Calculated properties

InGaBi2 in I-42d | r2SCAN+rVV10 | volume of the unit cell (16 atoms) 553.6 Å³ | volume per atom 34.60 Å³
Mn$_{2}$NbS$_{6}$ in C2/m | r2SCAN+rVV10 | volume of the unit cell 340.0 Å³ | number of formula units Z 2
Cd$_{2}$Mg$_{4}$STe$_{5}$ in P3m1 | PET-MAD-S 1.6 (machine-learned potential) | volume of the unit cell 306.3 Å³ | number of atoms in the cell 12
Ag2IrWO6 in P-1 | r²SCAN | volume of the unit cell 1084 Å³ | number of atoms in the cell 80
BiCl$_{6}$Cs$_{2}$Cu in P4/mmm | GGA-PBEsol | volume of the unit cell 289.7 Å³ | number of formula units Z 1
hexagonal TeZn in P6$_{3}$mc | GGA-PBE | volume of the unit cell 117.4 Å³ | number of atoms in the cell 4
Li$_{2}$Na$_{2}$O$_{2}$S$_{2}$Zr in C2/m | MACE-MPA-0+D3(BJ) (machine-learned potential) | volume of the unit cell (18 atoms) 259.8 Å³
K1 Mn1 O6 W1 Y1 in P21, no. 4 | r²SCAN | volume of the unit cell (Z = 2) 249.6 Å³
CuNiO$_{11}$Te$_{2}$W$_{4}$ in I$\bar{4}$m2 | r²SCAN | volume of the unit cell 601.9 Å³ | number of atoms in the cell 38
In$_{4}$Lu$_{3}$Sc in I4/mmm | optPBE-vdW | volume of the unit cell 393.4 Å³ | number of formula units Z 2
Au$_{3}$Ba$_{2}$Sb$_{4}$Sc in P$\bar{4}$m2 | r2SCAN+rVV10 | volume of the unit cell (Z = 1) 271.3 Å³
Hf6Ga2Ge in P4/mmm | r²SCAN | volume of the unit cell (Z = 1) 195.0 Å³ | volume per atom 21.67 Å³